Calculated properties

Within PBEsol, cubic NaBr [Fm-3m, No. 225] (on the lattice of NaCl) is found to have a hole mass (harmonic mean over directions) of 0.802 m_e.
Within WC, B1 BaTe (+1% biaxial strain in the (110) plane) is found to have a hole mass (harmonic mean over directions) of 0.373 m_e.
Within PBEsol, CaF2 [Fm-3m] (at 5 GPa) is found to have a hole mass (harmonic mean over directions) of 1.816 m_e.
NaCl-type SrO (-0.5% biaxial strain in the (111) plane) was studied in PBEsol, where its hole mass (harmonic mean over directions) equals 0.799 m_e, its energy relative to the unstrained cell equals 0.563 meV/atom and its mean in-plane stress, positive in tension equals -0.928 GPa.